First-principles data

1. Ga2La5Sn5 (C2/m): r2SCAN meta-GGA EFG Vzz (Ga) -3.34 ×10²¹ V/m², EFG asymmetry parameter η at the Ga site 0.07, Ga quadrupolar coupling constant CQ (absolute value) 13.8 MHz, highest Ga NQR frequency 6.91 MHz
2. LaPd2O4 (I41/a): r2SCAN meta-GGA EFG Vzz (La) 2.36 ×10²¹ V/m², EFG asymmetry parameter η at the La site 0.00, La quadrupolar coupling constant CQ (absolute value) 11.7 MHz, highest La NQR frequency 2.52 MHz, EFG Vzz (O) -8.80 ×10²¹ V/m², EFG asymmetry parameter η at the O site 0.75